Simulation summary

Compound & Symmetry & Theory & Remark & Result \\
\hline
Zn2InSbO6 & R3, rhombohedral & DFT-r2SCAN & signs depend on the cell's orientation & piezoelectric strain coefficient (d11) -2.3 pC/N; piezoelectric strain coefficient (d14) -0.5 pC/N; piezoelectric strain coefficient (d15) -5.9 pC/N; piezoelectric strain coefficient (d22) -0.1 pC/N; piezoelectric strain coefficient (d31) -1.8 pC/N; piezoelectric strain coefficient (d33) -0.5 pC/N \\
Ga2AlAsSe3 & Cm & r²SCAN+rVV10 and r²SCAN & signs depend on the cell's orientation & piezoelectric strain coefficient (d11) 1.6 pC/N; piezoelectric strain coefficient (d12) 0.5 pC/N; piezoelectric strain coefficient (d13) -0.2 pC/N; piezoelectric strain coefficient (d15) 4.0 pC/N; piezoelectric strain coefficient (d24) 3.1 pC/N; piezoelectric strain coefficient (d26) 4.8 pC/N \\